Calculated properties

Compound, Space group, Case, Method, Cubic forces at classical thermal displacements percent of harmonic, Four phonon percent of heat carrying phonons scattering, Tunnelling percent of conductivity
K1 S4 Si1 Y1, #4, absolute temperature 600 K, r²SCAN, 24, 18, 32
Cr1 Ga1 Se3, #62, absolute temperature 600 K, r²SCAN, 24, 10, 3
K2 Mo1 O9 P2, #15, absolute temperature 300 K, r²SCAN, 14, 24, 44
Mn1 S3 Y1, #62, absolute temperature 600 K, r²SCAN, 26, 17, 39
Ba1 Bi2 Mg2, #164, absolute temperature 300 K, r2SCAN+rVV10, 21, 20, 1
SrCaF4, R-3m, at 300 K, r²SCAN, 21, 9, 7
O6 Sb2 W1, #4, absolute temperature 300 K, r²SCAN, 14, 9, 16
Cr2 S4 V1, #8, absolute temperature 300 K, r²SCAN, 17, 3, 1